Simulation summary

LDA run on Ti2VCN2 (I4mm), B substituting for C, 1 in 5 finished: density of electronic states g(E) within roughly 0.4 eV on either side of the Fermi level = 0.471 states/eV per atom
r2SCAN run on orthorhombic AgBiPtS2 (Cmc21, #36) finished: modulus of rigidity (G) = 18 GPa, E = 51 GPa
r2SCAN run on La3Mg2Sn4 (C2/m) finished: Mg-site Vzz = 0.64 ×10²¹ V/m², EFG asymmetry parameter η at the Mg site = 0.41, magnitude of CQ(Mg) = 3.08 MHz, highest nuclear quadrupole resonance frequency of magnesium = 0.896 MHz
HSE06 run on orthorhombic Sr3B2N4 (P212121, #19) finished: calculated electronic band gap = 3.9 eV
HSE06 + SOC run on rhombohedral AlSiS (R-3m, #166), holes finished: Seebeck coefficient (1e+18 cm⁻³ doping, 900 K) = 620 uV/K, Seebeck coefficient (1e+19 cm⁻³ doping, 900 K) = 422 uV/K, Seebeck coefficient (1e+20 cm⁻³ doping, 900 K) = 224 uV/K, Seebeck coefficient (1e+21 cm⁻³ doping, 900 K) = 51 uV/K
r2SCAN run on tetragonal LaNi2BiAs (P4/nmm, #129) finished: N_4p(EF) of As in states/(eV·As atom) = 0.18
r2SCAN+rVV10 run on monoclinic Sr6Pd2Cu (C2/m, #12) finished: real dielectric function ε1(633 nm) = -7.1, imaginary dielectric function ε2(633 nm) = 6.7
r2SCAN run on orthorhombic ScMg2Rh2 (Cmmm, #65) finished: density = 5.54 g cm⁻³